Simulation summary

Ag7Pt (C2/m) / EAM (force field) (remark: without LO-TO splitting) / top optical phonon 184 cm⁻¹
Y5BiSb4 (R-3m) / r2SCAN+rVV10 (remark: metallic, and in good metals electrons carry most of the heat) / bulk over shear modulus 1.61 / longitudinal sound speed 4.31 km/s / transverse sound speed 2.51 km/s / mean sound speed 2.79 km/s / Debye temperature 267 K / minimum lattice thermal conductivity 0.54 W/(m K)
CaMg$_{2}$Bi$_{2}$(0001) (P-3m1)/ZnTe(111)A (F-43m) heterojunction, fit 3 / r2SCAN+rVV10 with HSE06 band edges / valence offset (film less substrate) 1.08 eV / conduction offset (film less substrate) -0.389 eV
SrSbF$_{5}$ (011) surface (Pbcm, No. 57), F-terminated, with 2 F beneath / DFT-r2SCAN / outer atoms move out from slab middle (F) 0.14 Å
Rh-Zn-In compound Rh$_{3}$ZnIn$_{2}$ (P4/mmm, No. 123) / DFT-r2SCAN / electrons per atom (filled shells, In 5p) 2.1 / band centre from the Fermi level (filled shells, In 5p) -4.11 eV
Ba$_{3}$NiRu$_{2}$Ir$_{3}$Sb$_{4}$As$_{2}$ (C2, No. 5) / BEEF-vdW (remark: doubtful: it includes the strain energy of another functional's geometry) / energy of mixing from Ba3NiRu2Ir3As6 and Ba3NiRu2Ir3Sb6 in the F222 structure 8.804 meV/atom
Sc$_{2}$SbS (R-3m, No. 166) / DFT-r2SCAN / resistivity times mean free path along worst axis 27.1 ×10⁻¹⁶ Ω m²
Ti3FeCo2 (P4/mmm) / DFT-r2SCAN / permittivity at 633 nm (ε1) 11 / permittivity at 633 nm (ε2) 24
RbZnBe$_{3}$F$_{9}$ (rubidium zinc beryllium fluoride) (P-6c2, No. 188) / DFT-r2SCAN / largest Pockels coefficient 0.45 pm/V / largest n3r 1.18 pm/V / largest n3r over the permittivity along the field 0.27 pm/V
MgIn$_{2}$GeN$_{4}$ (I-42m, No. 121) / r2SCAN + spin-orbit coupling (remark: The undoped crystal's own electrons and holes change the coefficient by 10 μV/K or more up to 10¹⁸ per cm³ at 900 K, and the second set's often at heavier doping and lower temperature too. Those values hang on the gap, and on giving electrons and holes the same relaxation time. r2SCAN usually makes a gap too narrow. HSE06 gives these bands a gap of 1.94 eV) / undoped conductivity over relaxation time (900 K) 0.0045 ×10¹⁸ per Ω m s
La$_{2}$Rh$_{3}$Ge$_{5}$ (lanthanum rhodium germanide) (Ibam, No. 72) / DFT-r2SCAN / mean Bader basin volume (La) 20.9 Å³ / mean Bader basin volume (Rh) 19.6 Å³ / mean Bader basin volume (Ge) 17.6 Å³
stillwellite-type BaBPO$_{5}$ (11-20) surface, terminated by 2 O, with BaP, 2 O and 2 B beneath and, on the other side, terminated by 2 O, with 2 O, Ba$_{2}$P$_{2}$, 2 O, B, O, 2 O and 2 O beneath / DFT-r2SCAN / mean surface energy 0.65 J/m² / filled surface states above valence top 0.49 eV / empty surface states below conduction bottom 0.77 eV / mean tensile surface stress averaged over directions 1.0 N/m
Ti$_{6}$CO$_{3}$N$_{2}$ (C2/m, No. 12) / DFT-r2SCAN / permittivity at 633 nm (ε1) -5.8 / permittivity at 633 nm (ε2) 17
RbGd(SeO$_{4}$)$_{2}$ (C2/m, No. 12), gadolinium-155 Mössbauer spectra / DFT-r2SCAN / isomer shift against a source in SmPd3 (Gd) 0.55 mm/s / quadrupole coupling (Gd) -2.90 mm/s / field gradient Vzz (Gd) -6.59 ×10²¹ V/m² / field gradient's asymmetry (Gd) 0.31
Na$_{2}$MgZrSe$_{4}$ (sodium magnesium zirconium selenide) (P2/m, No. 10) / DFT-r2SCAN / distance to the next valence band 0.00 eV
Ga$_{2}$SnO$_{4}$ (gallium tin oxide) (Ama2, No. 40) / DFT-r2SCAN / bulk modulus 61 GPa
Na$_{2}$Mo$_{2}$O$_{7}$ (sodium molybdenum oxide) (Cmce, No. 64) / DFT-r2SCAN / mean on site force constant (Na) 44 N/m / mean on site force constant (Mo) 873 N/m / mean on site force constant (O) 261 N/m
CsBaVS$_{4}$ (cesium barium vanadium sulfide) (Pnma, No. 62) / r2SCAN+rVV10 / mean Bader basin volume (Cs) 36.3 Å³ / mean Bader basin volume (Ba) 26.8 Å³ / mean Bader basin volume (V) 9.4 Å³ / mean Bader basin volume (S) 32.4 Å³
K$_{2}$CdAu$_{4}$S$_{4}$ (potassium cadmium gold sulfide) (Ibam, No. 72) / DFT-r2SCAN / nearest neighbours (Au–S) 2.31 Å / nearest neighbours (Cd–S) 2.63 Å / nearest neighbours (K–S) 3.26 Å
C$_{6}$H$_{13}$NO$_{2}$ (P1, No. 1) / r2SCAN+rVV10 / hole mass (at 3° from b) 2.4 m_e / hole mass (at 10° from the normal to the bc plane) 16 m_e
Zr$_{6}$CCl$_{14}$ (Cmce, No. 64) / r2SCAN shifted to the HSE06 gap / theoretical onset above band gap 0.07 eV / onset of direct absorption at 10 per μm 2.12 eV / direct absorption at 589 nm 8.5 per μm / efficiency of an ideal solar cell 0.5 μm thick by direct absorption 18.7 %
Y-Al-Bi compound Y$_{6}$Al$_{2}$Bi (Immm, No. 71) / DFT-r2SCAN / states at the Fermi level per eV per atom of its element (Y 4d) 0.80 / states at the Fermi level per eV per atom of its element (Al 3p) 0.27 / states at the Fermi level per eV per atom of its element (Bi 6s) 0.011 / states at the Fermi level per eV per atom of its element (Bi 6p) 0.13
CaMg$_{6}$MnO$_{8}$ (calcium magnesium manganese oxide) (P4/mmm, No. 123) / r2SCAN+U / electron density of states mass 0.35 m_e / effective density of conduction states at 300 K 5.3e+18 per cm³ / distance to the next conduction band of its spin 1.79 eV / hole mass 2.1 m_e / hole density of states mass 4.6 m_e / effective density of valence states at 300 K 2.5e+20 per cm³
Fe-Ni compound Fe$_{2}$Ni (Immm, No. 71) / DFT-r2SCAN / interband ε2 (0.5 eV) 30 / interband ε2 (0.75 eV) 22 / interband ε2 (1 eV) 27 / interband ε2 (1.25 eV) 20 / interband ε2 (1.5 eV) 16 / interband ε2 (2 eV) 22
InAlPSb (P3m1) / PET-OMat-S (machine-learned potential) / volume 27.9 Å³ per atom
Rh-Zn-In compound Rh$_{4}$ZnIn$_{3}$ (P4/mmm, No. 123) / DFT-r2SCAN / electrons per atom (filled shells, Rh 4d) 8.6 / band centre from the Fermi level (filled shells, Rh 4d) -2.41 eV / electrons per atom (filled shells, Zn 3d) 10 / band centre from the Fermi level (filled shells, Zn 3d) -7.06 eV / electrons per atom (filled shells, In 5s) 1.0 / band centre from the Fermi level (filled shells, In 5s) -6.97 eV
ScPt$_{2}$Si (scandium platinum silicide) (Cmcm, No. 63), hole transport / r2SCAN + spin-orbit coupling (remark: The undoped crystal's own electrons and holes change the coefficient by 10 μV/K or more up to 10²¹ per cm³ at 300 K, up to 10²¹ at 600 K and up to 10²¹ at 900 K, and the second set's often at heavier doping and lower temperature too. Those values hang on the overlap, and on giving electrons and holes the same relaxation time) / Seebeck coefficient at 900 K (doping 1e+18 per cm³) 7 μV/K / Seebeck coefficient at 900 K (doping 1e+19 per cm³) 7 μV/K / Seebeck coefficient at 900 K (doping 1e+20 per cm³) 7 μV/K / Seebeck coefficient at 900 K (doping 1e+21 per cm³) 7 μV/K
GeSeS (P2$_{1}$/c, No. 14) / DFT-r2SCAN / electronic permittivity by r2SCAN 5.59
C₆H₆AgN₃O₄ (P2₁/c, no. 14) / r2SCAN+rVV10 / energy of formation -0.41 eV per atom
Li$_{2}$BaSnO$_{4}$ (lithium barium tin oxide) (I-42m, No. 121) / DFT-PBEsol / energy of formation -2.09 eV per atom
C$_{10}$H$_{6}$Cu$_{3}$N$_{16}$O$_{4}$ (P2$_{1}$/c, No. 14) / r2SCAN+rVV10 / electron density of states mass 15 m_e / effective density of conduction states at 300 K 1.5e+21 per cm³ / distance to the next conduction band of its spin 0.00 eV / hole mass 21 m_e / hole density of states mass 13 m_e / effective density of valence states at 300 K 1.2e+21 per cm³
ScPS4 (P21/c) / r2SCAN+rVV10 / mean Bader basin volume (Sc) 10.5 Å³ / mean Bader basin volume (P) 9.6 Å³ / mean Bader basin volume (S) 27.7 Å³